| Formula | Space group | Theory | Result |
|---|---|---|---|
| MoReIr2 | Cmcm | DFT-r2SCAN | unit cell volume 231.8 Å³; number of formula units Z 4; volume per atom 14.49 Å³ |
| TaNbWMo | I4/mmm | DFT-HSE06 | unit cell volume (16 atoms) 265.1 Å³ |
| MoTa3Nb2C3 | P3m1 | DFT (LDA) | unit cell volume 118.5 Å³; number of formula units Z 1 |
| Ti3SnO | Cmcm | DFT-r2SCAN | unit cell volume 296.2 Å³; number of formula units Z 4 |
| SrCu2S2 | I4/mmm | DFT-HSE06 | unit cell volume 181.3 Å³; number of atoms in the cell 10 |
| GeSSe | P3m1 | PBE+D3(BJ) | unit cell volume 187.3 Å³; number of formula units Z 3 |
| Hg4MgSe4Te | Imm2 | HISS | unit cell volume 590.7 Å³; number of formula units Z 2 |
| Ba2GaAl7 | P-4m2 | OFR2 | unit cell volume 229.6 Å³; number of atoms in the cell 10; volume per atom 22.96 Å³ |
| YNi3Si2 | C2/m | DFT-r2SCAN | unit cell volume (Z = 6) 501.1 Å³; volume per atom 13.92 Å³ |
| KLaNb2O6 | P4/mmm | DFT-PBE | unit cell volume 133.4 Å³; number of formula units Z 1 |
| MgSc4In5Te10 | C2/m | r2SCAN+rVV10 | unit cell volume (Z = 2) 1188 Å³; volume per atom 29.69 Å³ |
| Ta3NbNi12 | Immm | MACE-MPA-0 (machine-learned potential) | unit cell volume 399.9 Å³; number of formula units Z 2 |
| BaCe2CoS5 | I4/mcm | DFT-r2SCAN | unit cell volume (Z = 4) 844.2 Å³; volume per atom 23.45 Å³ |
| C15 NaPt2 | - | DFT-r2SCAN | unit cell volume (Z = 8) 422.9 Å³ |
| InAl3P2SbAs | Amm2 | MS0 | unit cell volume (16 atoms) 391.4 Å³ |
| MgCoGa2 | P21/c | DFT-PBEsol | unit cell volume (Z = 4) 236.2 Å³ |
| potassium iodide | P63/mmc | DFT-PBE | unit cell volume (4 atoms) 228.7 Å³; volume per atom 57.17 Å³ |
| strontium orthogermanate | P21/m | MACE-MPA-0 (machine-learned potential) | unit cell volume (Z = 2) 230.8 Å³ |
| Ni2CuIn4 | R-3m | DFT-PBEsol | unit cell volume (hexagonal axes, 21 atoms) 386.8 Å³; volume per atom 18.42 Å³ |
| Y6AlSe3 | P21/m | r2SCAN+rVV10 | unit cell volume 528.2 Å³; number of atoms in the cell 20 |
| InGaSeTe | P1 | rVV10 | unit cell volume 119.5 Å³; number of atoms in the cell 4 |
| CH3SiNO | Pnma | HSE06+D3(BJ) | unit cell volume 352.5 Å³; number of formula units Z 4 |
| V2CAl | R-3m | DFT-r2SCAN | unit cell volume (hexagonal axes) 144.9 Å³; number of atoms in the cell 12 |
| KVN2 | I41/amd | DFT-HSE06 | unit cell volume 273.2 Å³; number of formula units Z 4 |
| YZr2N3 | I4/mmm | AM05 | unit cell volume 149.8 Å³; number of formula units Z 2 |
| FeNi2Cu | P4/mmm | DFT-r2SCAN | unit cell volume (4 atoms) 44.52 Å³; volume per atom 11.13 Å³ |
| Ba2Ti2SnO8 | C2/m | LDA+U | unit cell volume (Z = 2) 382.7 Å³; volume per atom 14.72 Å³ |
| Cu2Se3 | P2/m | r2SCAN+rVV10 | unit cell volume 394.2 Å³; number of atoms in the cell 20 |
| MgZr(BO3)2 | R-3 | DFT-r2SCAN | unit cell volume (hexagonal axes, 30 atoms) 296.7 Å³; volume per atom 9.890 Å³ |
| AgMgGa2Ge2 | P3m1 | PET-OMat-S (machine-learned potential) | unit cell volume (Z = 1) 118.5 Å³; volume per atom 19.75 Å³ |
| hexagonal cadmium selenide | - | bond-order (force field) | unit cell volume 110.5 Å³; number of formula units Z 2; volume per atom 27.62 Å³ |
| RhPtNi2 | I-4m2 | DFT-r2SCAN | unit cell volume (Z = 2) 102.5 Å³ |